WSi2 on Si(001), with segregated Pd by r²SCAN with HSE06 band edges (remark: this method failed its lab check) => n-type Schottky barrier 0.55 eV, p-type Schottky barrier 0.57 eV